First-principles data

At the DFT-r2SCAN level, YNi$_2$Si (space group Pnma) shows a unit cell volume (Z = 4) of 240.6 Å³ and a volume per atom of 15.04 Å³.
According to rigid-ion Morse (force field), BaCaSnO$_4$ (space group Cmcm) has a unit cell volume (Z = 4) of 422.8 Å³.
According to DFT-HSE06, Ba$_2$CN$_2$O (space group R$\bar{3}$m) has a cell volume (hexagonal axes) of 365.9 Å³, a number of formula units Z of 3 and a volume per atom of 20.33 Å³.
At the r²SCAN+U level, manganese antimonate (MnSb$_2$O$_6$) (space group P321) shows a unit cell volume (Z = 3) of 320.8 Å³ and a volume per atom of 11.88 Å³.
According to DFT (LDA), MgHgZnTe$_3$ (space group P2) has a volume of the conventional unit cell of 168.1 Å³, a number of formula units Z of 1 and a volume per atom of 28.02 Å³.
At the MACE-MPA-0 (machine-learned potential) level, TaWV$_2$Ge$_2$ (space group P4mm) shows a cell volume (Z = 1) of 88.40 Å³.
According to PET-OMat-S (machine-learned potential), Sc$_4$MnAl$_3$ (space group P4/mmm) (remark: doubtful: it relaxed to a cell whose proportions differ from the given one's by over 8%) has a unit cell volume of 147.9 Å³ and a number of formula units Z of 1.
At the DFT-PBEsol level, CaAu$_4$Sn (space group F$\bar{4}$3m) shows a volume of the unit cell (24 atoms) of 482.1 Å³.
According to MACE-MPA-0 (machine-learned potential), NiAgSn (space group I4/mmm) has a unit cell volume (12 atoms) of 214.5 Å³.
According to r²SCAN+D4, LiO$_2$Cl (space group Cmcm) has a conventional cell volume of 219.0 Å³ and a number of formula units Z of 4.
At the PET-OMat-S (machine-learned potential) level, Ti$_4$Co$_3$IrAs$_4$ (space group P$\bar{4}$3m) shows a volume of the conventional unit cell of 185.4 Å³ and a number of atoms in the cell of 12.
According to SCAN+rVV10, barium platinate (space group Cmcm) has a volume of the unit cell of 270.9 Å³ and a number of formula units Z of 4.
According to CAM-B3LYP, stannite Ag$_2$ZnSiSe$_4$ has a cell volume of 394.9 Å³ and a number of atoms in the cell of 16.
According to DFT-r2SCAN, LuAlF$_6$ (space group P2$_1$/c) has a volume of the conventional unit cell (Z = 2) of 229.9 Å³.
According to DFT-r2SCAN, CaY$_2$Ag$_2$O$_5$ (space group P2$_1$/c) has a volume of the unit cell (40 atoms) of 639.6 Å³.
At the DFT-r2SCAN level, TiV$_6$O$_8$F$_6$ (space group C2/m) shows a volume of the conventional unit cell of 522.1 Å³ and a number of formula units Z of 2.